r²SCAN+rVV10 predicts that Eu3Ge2As4 (P21/c, no. 14) has a Eu 5d orbital occupancy per atom of 1.5, a Eu 4f orbital occupancy per atom of 6.8, a centre of gravity of the occupied Eu 4f states with respect to the Fermi energy of -0.29 eV, a Ge 4s orbital occupancy per atom of 1.3, a centre of gravity of the occupied Ge 4s states with respect to the Fermi energy of -9.67 eV and a Ge 4p orbital occupancy per atom of 2.4.
r2SCAN gives Sc5Ga2As (Amm2, no. 38) an elastic stiffness constant C44 of 73.6 GPa, an elastic stiffness constant C55 of 56.7 GPa and an elastic stiffness constant C66 of 59.7 GPa.
r²SCAN+rVV10 shifted to the HSE06 gap gives Cs2CeAc2S6 (C2/m) a refractive index extrapolated to infinite wavelength of 2.08, a high-frequency dielectric constant of 4.33, a n(589 nm) of 2.22, a long-wavelength birefringence of 0.149, a birefringence (λ = 589 nm) of 0.220 and a lowest photon energy with direct absorption coefficient α_dir ≥ 1 μm⁻¹ of 2.70 eV.
HSE06 gives a neutral native Zr interstitial (Zr(i)) in Zr6IrSb2 (P31m, no. 157) (27-atom cell, from the pure elements) (remark: doubtful: it includes the strain energy of another functional's geometry) a defect formation enthalpy ΔH_f of 5.07 eV.
rVV10 predicts that Zr3SSe5 (P3m1, no. 156) has a lowest q = 0 optical phonon frequency ν_opt (minus sign if imaginary) of 21.42 1/cm.
r²SCAN+rVV10 gives La4MnSe7 (Cm, no. 8) a ratio of bulk modulus to shear modulus of 2.49, a longitudinal wave speed c_L of 3.90 km s⁻¹, a shear wave velocity of 2.00 km s⁻¹, an average elastic wave velocity v_m of 2.24 km s⁻¹, a θ_Debye of 219 K and a minimum phonon thermal conductivity of 0.48 W m-1 K-1.
r2SCAN gives La2RhPt3P4 (P-4m2, no. 115) a cell volume per atom of 17.8 A^3/atom.
r2SCAN predicts that ScZrPd2Zn2 (P-3m1) has a Zn-site V_zz of 8.29 ×10²¹ V/m², a zinc electric field gradient (EFG) asymmetry parameter of 0.00, an absolute value of the nuclear quadrupole coupling constant of zinc of 24.4 MHz and a highest NQR transition frequency for Zn of 7.33 MHz.
PBEsol predicts that Sr3Cu2Zn2Sb4 (P-3m1) has a single-crystal elastic constant C44 of 3.20 GPa and a ν_VRH of 0.371.
r²SCAN+rVV10 predicts that RuGa2(111) (Fddd) on top of Mg3Nb6O11(10-10) (P-3m1) has a work of separation of 1.77 J m-2, a minimum interfacial distance of 1.92 angstrom and an interfacial dipole of 0.574 eV.
r²SCAN with HSE06 band edges predicts that Ge at the P position (GeP) in Cu4SiP8 (I41/a, no. 88) (site 16f at 0.15 0.48 0.1, in the growth that favours it most) has a formation energy ΔE_f with the Fermi level at the center of the bandgap of 0.42 eV.
r2SCAN predicts that Ni5Rh2Zn (Fmmm, no. 69) has an elastic stiffness constant C44 of 124 GPa, an elastic stiffness constant C55 of 53.8 GPa and an elastic stiffness constant C66 of 139 GPa.
LDA gives Mg2Pt3Si (R-3m, no. 166) a D(E) averaged from about 0.4 eV below to about 0.4 eV above E_F of 0.265 states/eV per atom.
PBEsol gives Fe2AlC (R-3m) a computed electronic band gap of 0.00 eV.
r2SCAN gives Er3Pt2Ga9 (Immm, no. 71) a rigidity modulus of 59.4 GPa, a modulus of elasticity of 149 GPa, a Poisson ratio of 0.26, a mass per unit volume of 10 g/cm3, a bulk modulus B of 101 GPa and an elastic anisotropy index Aᵁ of 0.48.
r2SCAN gives BaTl4 (C2/m, no. 12) a L* of 85, a CIELAB red-green coordinate a* of 0.00, a colour coordinate b* of -1 and a CIELAB chroma C* of 1.
r²SCAN+rVV10 gives C22H29BO4 (P1, no. 1) a mean Bader basin volume V_Bader of C of 9.5 Å3, a mean Bader basin volume V_Bader of H of 6.8 Å3, a mean Bader basin volume V_Bader of B of 2.0 Å3 and a mean Bader basin volume V_Bader of O of 15.5 Å3.
r2SCAN gives SrCaSn2 (Pmc21, no. 26) a Sr-site V_zz of 2.87 ×10²¹ V/m², a strontium electric field gradient (EFG) asymmetry parameter of 0.38, an absolute value of the nuclear quadrupole coupling constant of strontium of 21.2 MHz, a highest NQR transition frequency for Sr of 3.49 MHz, a Ca-site V_zz of 1.09 ×10²¹ V/m² and a calcium electric field gradient (EFG) asymmetry parameter of 0.32.
r2SCAN predicts that stannic pyrophosphate (P-1, no. 2) (at 300 K) has a phonon thermal conductivity of 3.7 W m-1 K-1, an isotopically pure κ_ph of 3.8 W m-1 K-1, a phonon thermal conductivity κ_ph in grains of size 100 nm of 3.0 W m-1 K-1, a phonon thermal diffusivity of 2.0 mm²/s, a constant-volume heat capacity of 1.92 MJ/(m³ K) and a heat-capacity-weighted anharmonic phonon linewidth as a percentage of frequency of 2.4.
LDA predicts that Al2B4As3Sb3 (P3m1, no. 156) (remark: doubtful) has an electron band mass of 0.19 m₀.
r²SCAN+rVV10 predicts that SiC(110) (F-43m) on top of GeO2(110) (P42/mnm) has a work of separation of 1.05 J m-2, a minimum interfacial distance of 1.75 angstrom and an interfacial dipole of -0.65 eV.
r²SCAN shifted to the HSE06 gap gives Cs2RbHoF6 (P21/c, no. 14) a refractive index extrapolated to infinite wavelength of 1.47, a high-frequency dielectric constant of 2.15, a n(589 nm) of 1.47, a long-wavelength birefringence of 0.001, a birefringence (λ = 589 nm) of 0.001 and an Abbe's number of 89.
r2SCAN gives Ta4WGeB2 (I4/mcm, no. 140) a mean atoms-in-molecules (AIM) charge on Ta of 1.02 e, a mean atoms-in-molecules (AIM) charge on W of 0.02 e, a mean atoms-in-molecules (AIM) charge on Ge of -1.42 e and a mean atoms-in-molecules (AIM) charge on B of -1.33 e.
r²SCAN+U+rVV10 predicts that MoI3 (P63/mcm) has a compression modulus of 13 GPa.
r²SCAN+rVV10 shifted to the HSE06 gap gives TlAgTiBr6 (P312) a n(E ⊥ c) at 589 nm of 2.43 and a refractive index along the c axis at 589 nm of 2.54.
r2SCAN gives AlGa2PAs2 (I-4m2, no. 119) (+1% uniaxial strain along [100]) a unit-cell edge length c of 16.73 angstrom, a mass per unit volume of 4.356 g/cm3, a nearest-neighbor distance averaged over all atoms of 2.417 angstrom, a minimum distance from P to its nearest neighbors of 2.387 angstrom, a longest P–X distance (X = first-shell neighbor) of 2.396 angstrom and an average Poisson strain of -0.228 %.
r2SCAN predicts that Zr2Mo4In3C3 (C2/c, no. 15) has a plasma frequency ω_p of 2.35 eV, a √⟨v_F²⟩ of 2.59 ×10⁵ m/s, a bulk resistivity × electron mean free path of 24.4 ×10⁻¹⁶ Ω m², a plasma frequency along the direction where it is lowest of 1.68 eV, a Drude plasma energy (maximum over directions) of 2.65 eV and a product of bulk resistivity and mean free path (ρ_0λ) along the optimal axis of 19.5 ×10⁻¹⁶ Ω m².
PBEsol predicts that La2ZnAgGe2 (P-6m2, no. 187) has a compression modulus of 74 GPa.
r²SCAN with HSE06 band edges gives La at the Sr position (LaSr) in CaFe2O4-type strontium yttrate (in the growth that favours it most) (remark: further charges may be stable) an E_form at the VBM (q = +1) of -4.08 eV and an E_form at the VBM (q = -1) of 6.08 eV.
r2SCAN gives RhPdIn2 (P4/mmm, no. 123) an In-site V_zz of -1.60 ×10²¹ V/m², an indium electric field gradient (EFG) asymmetry parameter of 0.00, an absolute value of the nuclear quadrupole coupling constant of indium of 29.9 MHz and a highest NQR transition frequency for In of 4.98 MHz.
r2SCAN predicts that La3PdAg2 (Cmmm, no. 65) has a volume-normalized absorption cross section of a small nanosphere in water (400–700 nm) of 23 μm²/μm³ and a volume-normalized absorption cross section of a small nanosphere in water (700–1350 nm) of 8.6 μm²/μm³.
r²SCAN+U predicts that hollandite RbCr4O8 has a reflectance at 450 nm of 14 %, a reflectance at 550 nm of 12 %, a reflectance at 633 nm of 7 % and a reflectance at 650 nm of 7 %.